Calculated properties

Ca<sub>2</sub>VO<sub>3</sub> [Immm] by r2SCAN+U -> per-axis rms displacement of Ca atoms from equilibrium at 298 K 0.066 Å, per-axis rms displacement of V atoms from equilibrium at 298 K 0.066 Å, per-axis rms displacement of O atoms from equilibrium at 298 K 0.073 Å
Zn<sub>2</sub>TeSe [R3m] by r2SCAN+rVV10 -> per-axis rms displacement of Zn atoms from equilibrium at 298 K 0.119 Å, per-axis rms displacement of Te atoms from equilibrium at 298 K 0.103 Å, per-axis rms displacement of Se atoms from equilibrium at 298 K 0.101 Å
LaHfSbO<sub>6</sub> [P312] by r2SCAN -> per-axis rms displacement of La atoms from equilibrium at 298 K 0.081 Å, per-axis rms displacement of Hf atoms from equilibrium at 298 K 0.070 Å, per-axis rms displacement of Sb atoms from equilibrium at 298 K 0.064 Å, per-axis rms displacement of O atoms from equilibrium at 298 K 0.087 Å
Ca<sub>3</sub>BiN [P6<sub>3</sub>/mmc] by r2SCAN+rVV10 -> per-axis rms displacement of Ca atoms from equilibrium at 298 K 0.106 Å, per-axis rms displacement of Bi atoms from equilibrium at 298 K 0.108 Å, per-axis rms displacement of N atoms from equilibrium at 298 K 0.096 Å
Ba<sub>2</sub>Fe<sub>3</sub>O<sub>8</sub> [P-1] by r2SCAN+U -> per-axis rms displacement of Ba atoms from equilibrium at 298 K 0.091 Å, per-axis rms displacement of Fe atoms from equilibrium at 298 K 0.079 Å, per-axis rms displacement of O atoms from equilibrium at 298 K 0.096 Å
Ba<sub>4</sub>Ir<sub>3</sub>O<sub>10</sub> [Cmce] by r2SCAN -> per-axis rms displacement of Ba atoms from equilibrium at 298 K 0.087 Å, per-axis rms displacement of Ir atoms from equilibrium at 298 K 0.061 Å, per-axis rms displacement of O atoms from equilibrium at 298 K 0.102 Å
Mg<sub>3</sub>NF<sub>3</sub> [Pm-3m] by r2SCAN -> per-axis rms displacement of Mg atoms from equilibrium at 298 K 0.072 Å, per-axis rms displacement of N atoms from equilibrium at 298 K 0.062 Å, per-axis rms displacement of F atoms from equilibrium at 298 K 0.090 Å
Li<sub>2</sub>O<sub>2</sub> [C2/m] by r2SCAN -> per-axis rms displacement of Li atoms from equilibrium at 298 K 0.109 Å, per-axis rms displacement of O atoms from equilibrium at 298 K 0.095 Å
Rb2MoS4 [Pnma] by r2SCAN+rVV10 -> per-axis rms displacement of Rb atoms from equilibrium at 298 K 0.164 Å, per-axis rms displacement of Mo atoms from equilibrium at 298 K 0.122 Å, per-axis rms displacement of S atoms from equilibrium at 298 K 0.166 Å